Calculated properties

1. orthorhombic copper germanium selenide in Pmm2, #25: r²SCAN magnetic moment 0.00 μB/formula unit
2. Bi3PTe2Br2 in R3m: rev-vdW-DF2 magnetic moment 0.00 μB/formula unit
3. triclinic As₇Ba₈Cu₃LiO₃₂S in P1, #1: r²SCAN+U (remark: the magnetic order is undecided) magnetic moment 1.00 μB/formula unit
4. LiSrInN2 in P3m1: r²SCAN magnetic moment 0.00 μB/formula unit
5. CNCl in R3m: r²SCAN+D4 magnetic moment 0.00 μB/formula unit
6. orthorhombic MnNbO₄ in Cmmm, #65: r²SCAN (remark: not the ground state) magnetic moment 4.00 μB/formula unit
7. trigonal lithium hafnium chloride in P3̄1m, #162: r²SCAN+rVV10 magnetic moment 0.00 μB/formula unit
8. orthorhombic BaSb₂Zn₂ in Pnma, #62: r²SCAN magnetic moment 0.00 μB/formula unit
9. monoclinic Br₄CaSn in C2/m, #12: r²SCAN+rVV10 magnetic moment 0.00 μB/formula unit
10. orthorhombic Fe₂Li₂Mo₃O₁₂ in Pbcn, #60: r²SCAN+U magnetic moment 0.00 μB/formula unit
11. hexagonal CSiTa₂ in P6₃/mmc, #194: r²SCAN magnetic moment 0.00 μB/formula unit
12. tetragonal PaPtSi in I4₁md, #109: r²SCAN magnetic moment 0.34 μB/formula unit
13. monoclinic CuMg₁₇O₂₇Zn₉ in Cm, #8: r²SCAN (remark: the magnetic order is undecided) magnetic moment 1.00 μB/formula unit
14. rhombohedral Mg₂Ni₃O₈ in R3̄m, #166: r²SCAN+U magnetic moment 0.00 μB/formula unit
15. monoclinic Ag₂S₆UY₂ in C2/m, #12: r²SCAN magnetic moment 2.00 μB/formula unit
16. orthorhombic MnMoO₆Te in P2₁2₁2, #18: r²SCAN+U+rVV10 magnetic moment 0.00 μB/formula unit
17. SrZr4C4O in P4/nmm: r²SCAN magnetic moment 0.00 μB/formula unit
18. hexagonal PbPdSm in P6̄2m, #189: GGA-PBE (remark: 4f moments left out) magnetic moment 0.00 μB/formula unit
19. tetragonal Au₄Mg₃Ta₂W₃ in P4/mmm, #123: r²SCAN magnetic moment 0.00 μB/formula unit
20. monoclinic Cu₂SSnTe₃Zn in Cm, #8: r²SCAN+rVV10 magnetic moment 0.00 μB/formula unit
21. hexagonal CePPd in P6₃/mmc, #194: r²SCAN magnetic moment 0.00 μB/formula unit
22. Na3Ba7Ir2 in Cmmm: r²SCAN magnetic moment 0.00 μB/formula unit
23. triclinic F₄₈Ge₇Pb₈V in P1̄, #2: r²SCAN (remark: the magnetic order is undecided) magnetic moment 1.00 μB/formula unit
24. tetragonal Co₅Pa₄Sn₅Th in I4̄, #82: r²SCAN magnetic moment 0.00 μB/formula unit